First-principles data

Task: estimate the r2SCAN+rVV10 result for MnGeS4 (C2/m, monoclinic).
Answer: mdh* 2.9 m_e, Nv at room temperature 1.2e+20 cm^-3 and energy offset ΔE to the next same-spin valence band 0.08 eV

Q: What does r2SCAN+rVV10 give for RuHgBr6 (C2/m, monoclinic)?
A: The mdh* is 2.3 m_e, the Nv at room temperature is 8.7e+19 cm^-3 and the energy offset ΔE to the next same-spin valence band is 0.03 eV.

Task: estimate the r2SCAN+rVV10 result for ZrHg3Se2Br6 (P21/c, monoclinic).
Answer: mdh* 3.8 m_e, Nv at room temperature 1.8e+20 cm^-3 and splitting of the top two valence bands 0.00 eV

Task: estimate the r2SCAN+rVV10 result for RbH3Se (Pmc21, orthorhombic).
Answer: mdh* 2.4 m_e, Nv at room temperature 9.6e+19 cm^-3 and splitting of the top two valence bands 0.19 eV